{"compound": "CoNi2Hg", "space_group": "P4/mmm", "system": "on the lattice of CoNi2Zn", "method": "LDA", "density of states within about 0.2 eV of the Fermi energy [states/eV per atom]": 0.898, "avg. Fermi velocity v_F [10⁵ m/s]": 3.002, "spin polarization near the Fermi level [%]": -56.99, "max. atomic spin moment m_s [μ_B]": 1.536}
{"compound": "cubic ScZrW₄", "space_group": "F-43m", "system": "-1.5% (111) biaxial strain", "method": "vdW-DF3-opt2", "density of states within about 0.2 eV of the Fermi energy [states/eV per atom]": 0.667, "energy relative to the unstrained structure [meV atom⁻¹]": 9.222, "mean in-plane normal stress in the tension-positive convention [GPa]": -5.466}
{"compound": "tetragonal ZrIrRhIn", "space_group": "I-4m2", "method": "r2SCAN-L", "density of states within about 0.2 eV of the Fermi energy [states/eV per atom]": 0.280, "avg. Fermi velocity v_F [10⁵ m/s]": 6.871}
{"compound": "monoclinic In₂AlGaN₃P", "space_group": "Cm", "method": "PBEsol", "density of states within about 0.2 eV of the Fermi energy [states/eV per atom]": 0.099}
{"compound": "hexagonal Sc₃PtGa₅ (10-10)", "space_group": "P-62m", "system": "11.4 Å slab", "method": "HSE06", "density of states within about 0.2 eV of the Fermi energy [states/eV per atom]": 0.400}
{"compound": "HfTiGa2", "space_group": "P4/mmm", "method": "HSE06", "density of states within about 0.2 eV of the Fermi energy [states/eV per atom]": 0.469, "avg. Fermi velocity v_F [10⁵ m/s]": 6.232}
{"compound": "tetragonal Cu₄As", "space_group": "I4/m", "method": "rev-vdW-DF2", "density of states within about 0.2 eV of the Fermi energy [states/eV per atom]": 0.294}
{"compound": "orthorhombic Ag₃CuIn (100)", "space_group": "Pnma", "system": "10.5 Å slab", "method": "HSE06", "density of states within about 0.2 eV of the Fermi energy [states/eV per atom]": 0.262}
{"compound": "TiNbZn4", "space_group": "F-43m", "system": "-4.5% biaxial strain in the (001) plane", "method": "TPSS", "density of states within about 0.2 eV of the Fermi energy [states/eV per atom]": 0.970}
{"compound": "hexagonal MnAu₅", "space_group": "P-62m", "system": "under 9 GPa", "method": "MS2", "density of states within about 0.2 eV of the Fermi energy [states/eV per atom]": 0.368, "spin polarization near the Fermi level [%]": -23.47, "max. atomic spin moment m_s [μ_B]": 4.120}
{"compound": "tetragonal Pd₂Ag₂Al", "space_group": "I4/mmm", "method": "PBEsol", "density of states within about 0.2 eV of the Fermi energy [states/eV per atom]": 0.268, "Voigt–Reuss–Hill shear modulus [GPa]": 51.33, "VRH Young's modulus [GPa]": 138.0, "second-order elastic constant C11 [GPa]": 224.2, "second-order elastic constant C12 [GPa]": 91.98, "second-order elastic constant C13 [GPa]": 129.9}
{"compound": "HfAuN", "space_group": "I4/mmm", "method": "PBEsol", "density of states within about 0.2 eV of the Fermi energy [states/eV per atom]": 0.227}
{"compound": "cubic HoTl₃", "space_group": "Pm-3m", "method": "PBEsol+U", "density of states within about 0.2 eV of the Fermi energy [states/eV per atom]": 0.485, "avg. Fermi velocity v_F [10⁵ m/s]": 6.864, "spin polarization near the Fermi level [%]": -15.78, "max. atomic spin moment m_s [μ_B]": 3.993}
{"compound": "tetragonal Cr₂Cu₅Ni", "space_group": "I4/mmm", "system": "at the lattice parameters of Cr₂Co₅Ni", "method": "r2SCAN", "density of states within about 0.2 eV of the Fermi energy [states/eV per atom]": 0.393, "spin polarization near the Fermi level [%]": 29.22, "max. atomic spin moment m_s [μ_B]": 3.352}
{"compound": "Mg3ZnIn2", "space_group": "P4/mmm", "system": "(110) surface, 6.7 Å film", "method": "r2SCAN", "density of states within about 0.2 eV of the Fermi energy [states/eV per atom]": 0.361}
{"compound": "tetragonal Ti₂Rh", "space_group": "I4/mmm", "system": "-1% (100) biaxial strain", "method": "LDA", "density of states within about 0.2 eV of the Fermi energy [states/eV per atom]": 0.510, "avg. Fermi velocity v_F [10⁵ m/s]": 3.917}